Simulation summary

According to r2SCAN+D4, trigonal ZrTeSe in P3m1, no. 156 has a calculated difference between the minimum direct gap and the fundamental band gap of the freestanding monolayer of 0.51 eV, a single-layer E$_{vac}$ − E$_{VBM}$ (E$_{vac}$ − E$_F$ for a metal) of 5.05 eV, a vacuum level offset ΔE$_{vac}$ between the two sides of an isolated layer of 0.04 eV, a calculated bandgap difference ΔE$_g$ (isolated layer minus bulk crystal) of 0.17 eV and a total magnetic moment per area of an isolated single layer of 0 μB per nm². According to r2SCAN+D4, rhombohedral YPtCl$_7$ in R3, no. 146 has a calculated difference between the minimum direct gap and the fundamental band gap of the freestanding monolayer of 0.00 eV, a single-layer E$_{vac}$ − E$_{VBM}$ (E$_{vac}$ − E$_F$ for a metal) of 7.88 eV, a vacuum level offset ΔE$_{vac}$ between the two sides of an isolated layer of 1.15 eV, a calculated bandgap difference ΔE$_g$ (isolated layer minus bulk crystal) of -0.04 eV and a total magnetic moment per area of an isolated single layer of 0 μB per nm².